Au3CuPa2 (Imm2) by r2SCAN → E_form -0.47 eV atom⁻¹
LaO4Ta (P2/c) by r2SCAN → E_form -3.56 eV atom⁻¹
Pd5VZn (P4/mmm) by PBEsol → E_form -0.25 eV atom⁻¹
HfMgSc14 (P4/mmm) by r2SCAN → E_form 0.08 eV atom⁻¹
AuBaBi (P-6m2) by r2SCAN+rVV10 → E_form -0.89 eV atom⁻¹
C2Hf3MgN2 (R-3m) by r2SCAN → E_form -1.34 eV atom⁻¹
S2SeSr3 (Immm) by r2SCAN+rVV10 → E_form -2.45 eV atom⁻¹
B2CaO4 (P-3c1) by r2SCAN → E_form -2.77 eV atom⁻¹ [observed: B2CaO4 (Pbcn): formation enthalpy = -2077 kJ/mol (298 K)]
GaRh4Y4 (C2/m) by r2SCAN → E_form -0.87 eV atom⁻¹
CdMg7O8 (P3m1) by HSE06 → E_form -2.53 eV atom⁻¹
HfTiAsP (P63mc) by HSE06 → E_form -1.29 eV atom⁻¹
Fe3IrP8 (P2/m) by r2SCAN → E_form -0.48 eV atom⁻¹
CHf3In (Pm-3m) by r2SCAN → E_form -0.55 eV atom⁻¹
scheelite-type KTcO4 (I41/a) by r2SCAN → E_form -1.85 eV atom⁻¹ [observed: formation enthalpy = -1035.1 kJ/mol (298 K)]
AmMoO6Sr2 (P21/c) by r2SCAN+U → E_form -2.88 eV atom⁻¹
AuNi3Pd2Se8 (R3m) by r2SCAN → E_form -0.29 eV atom⁻¹